Simulation summary

Na2CeSnSe4 (P2/m) | r2SCAN+rVV10 | calculated band gap with SOC: 0.00 eV
La3Co2Sn3 (C2/m) | r2SCAN meta-GGA | calculated band gap with SOC: 0.00 eV
VRh6Sn (P4/mmm, #123) | r2SCAN meta-GGA | calculated band gap with SOC: 0.00 eV
CdxMg1−xSe (x = 0.364) (P63mc, #186), random mixed crystal | HSE06 hybrid DFT | calculated band gap with SOC: 2.69 eV | calculated bandgap bowing coefficient b: 0.51 eV
Mo(S1−xSex)2 (x = 0.8855) (R3m, #160), random mixed crystal | HSE06 hybrid DFT | calculated band gap with SOC: 1.40 eV | calculated Eg^dir: 1.92 eV | calculated bandgap bowing coefficient b: 0.02 eV
C14H16AuS6 (P-1) | r2SCAN+rVV10 | calculated band gap with SOC: 0.00 eV
CuAlTeSe (I-42d), random alloy | HSE06 hybrid DFT | calculated band gap with SOC: 1.98 eV | calculated bandgap bowing coefficient b: 0.96 eV
LaNi2SnP (P4/nmm, #129) | r2SCAN meta-GGA | calculated band gap with SOC: 0.00 eV
La3PTe2 (C2/c, #15) | r2SCAN+rVV10 | calculated band gap with SOC: 0.00 eV
Au4GaSn5 (Immm, #71) | r2SCAN meta-GGA | calculated band gap with SOC: 0.00 eV
KAg2AmTe4 (I4mm, #107) | r2SCAN+rVV10 | calculated band gap with SOC: 0.00 eV
VRh6Pt (P4/mmm, #123) | r2SCAN meta-GGA | calculated band gap with SOC: 0.00 eV
PdAuBi (I4mm) | r2SCAN meta-GGA | calculated band gap with SOC: 0.00 eV
Ba3CaLa2Te6 (C2/m) | HSE06 hybrid DFT | calculated band gap with SOC: 0.00 eV
PaInGe2 (P4/mmm, #123) | r2SCAN meta-GGA | calculated band gap with SOC: 0.00 eV
Pt5ZnTe (P4/mmm, #123) | HSE06 hybrid DFT | calculated band gap with SOC: 0.00 eV
Ba5Pt2In (Immm, #71) | r2SCAN meta-GGA | calculated band gap with SOC: 0.00 eV
PtCu8 (I4/mmm, #139) | r2SCAN meta-GGA | calculated band gap with SOC: 0.00 eV
Hf4Zr3In (Immm, #71) | r2SCAN meta-GGA | calculated band gap with SOC: 0.00 eV
LaPt2Zn (Pmmn, #59) | r2SCAN meta-GGA | calculated band gap with SOC: 0.00 eV
PtTeSe4 (C2/m, #12) | r2SCAN+rVV10 | calculated band gap with SOC: 0.00 eV
In0.633Al0.367N (P63mc), random alloy | HSE06 hybrid DFT | calculated band gap with SOC: 1.94 eV | calculated bandgap bowing coefficient b: 2.33 eV
CdGeAs0.5P1.5 (I-42d), random alloy | HSE06 hybrid DFT | calculated band gap with SOC: 1.40 eV | calculated bandgap bowing coefficient b: 0.15 eV
CoPtRuO6 (P-31c) | r2SCAN+U | calculated band gap with SOC: 0.00 eV